When BaO [R3m] is calculated with r²SCAN, the total spin moment is 0.00 μB/formula unit.
When C8H10FeO4 [P-1] is calculated with r2SCAN+rVV10, the total spin moment is 0.00 μB/formula unit.
We ran r2SCAN+rVV10 on Sc(SO₄)Br [#15] and found that its total spin moment is 0.00 μB/formula unit.
When Ni₂SiO₄ [#227] is calculated with LDA (remark: other calculations of this phase find no net moment), the total spin moment is 4.00 μB/formula unit.
We ran r²SCAN on ZrNb₂CrC₄ [#160] (remark: another spin order may be lower) and found that its total spin moment is 2.29 μB/formula unit.
We ran GGA-PBEsol on TiV₃C₂N₂ [#187] (remark: another spin order may be lower) and found that its total spin moment is 1.74 μB/formula unit.
When BaCuAuF₆ [#5] is calculated with r²SCAN, the total spin moment is 0.00 μB/formula unit.
We ran r²SCAN on VCu₄ZnAl₂ [#123] and found that its total spin moment is 0.00 μB/formula unit.
When Pm3Ag2 [P4/mmm] is calculated with r²SCAN (remark: 4f moments left out), the total spin moment is 0.00 μB/formula unit.
When TiNbCrN₃ [#156] is calculated with GGA-PBEsol (remark: another spin order may be lower), the total spin moment is 2.24 μB/formula unit.
When Ca2ZnSi3 [Fmmm] is calculated with r²SCAN, the total spin moment is 0.00 μB/formula unit.
We ran GGA-PBEsol on Ca₂La₃Ge₅ [#20] and found that its total spin moment is 0.00 μB/formula unit.